DFT results

[DFT-HSE06] Cu2MgMn4(PO4)6 (P1, no. 1): sizes of the largest moments within atomic spheres (Mn) = 3.29 μB, sizes of the largest moments within atomic spheres (Cu) = 0.79 μB
[DFT-HSE06] Ba5PdI4 (C2/m, no. 12): sizes of the largest moments within atomic spheres (Ba) = 0.17 μB
[DFT-HSE06] Y2W2O7 (C2/m, no. 12): sizes of the largest moments within atomic spheres (W) = 1.38 μB
[DFT-HSE06] Ni(BF4)2 (C2/c, no. 15): sizes of the largest moments within atomic spheres (Ni) = 1.77 μB
[DFT-HSE06] CaNi(CO3)2 (R-3, no. 148): sizes of the largest moments within atomic spheres (Ni) = 1.75 μB
[DFT-HSE06] K2Na(O2)4 (P-1, no. 2): sizes of the largest moments within atomic spheres (O) = 0.48 μB
[DFT-HSE06] BiFe2Si2O9 (P1, no. 1): sizes of the largest moments within atomic spheres (Fe) = 4.02 μB
[DFT-HSE06] CsBe2VCl8 (R-3, no. 148): sizes of the largest moments within atomic spheres (V) = 1.76 μB
[DFT-HSE06] BaIrO3 (R-3m): sizes of the largest moments within atomic spheres (Ir) = 0.37 μB, sizes of the largest moments within atomic spheres (O) = 0.12 μB
[DFT-HSE06] Ra2YMoO6 (Immm, no. 71): sizes of the largest moments within atomic spheres (Mo) = 0.52 μB
[DFT-HSE06] Ba3Fe2O7 (I4/mmm, no. 139): sizes of the largest moments within atomic spheres (Fe) = 3.56 μB